Computed values

CuGeF5 in Immm
functional: r²SCAN shifted to the HSE06 gap
index of refraction for a-polarized light (589 nm): 1.32
refractive index along the b axis at 589 nm: 1.35
refractive index for 589 nm light polarised parallel to the c-axis: 1.86

strontium copper scandium telluride (SrCuScTe₃) in No. 63
functional: r2SCAN
crystallographic density Dx: 5.71 g/cc
E_compound − E_competing phases: -3 meV per atom
atomisation energy per atom: 4.06 eV per atom

PtN₂Se₂ in No. 12
functional: r²SCAN+rVV10
energy above hull (E_hull): 23 meV per atom
atomisation energy per atom: 4.48 eV per atom
crystallographic density Dx: 5.76 g/cc
DFT+SOC formation energy: -0.256 eV per atom

rhombohedral yttrium oxyfluoride in No. 166, V_Y
functional: r²SCAN with HSE06 band edges
(2+/+) double donor level above the valence band: 0.85 eV
(2+/+) double donor level below the conduction band: 5.79 eV
(2-/3-) triple acceptor level above the valence band: 2.16 eV
(2-/3-) triple acceptor level below the conduction band: 4.48 eV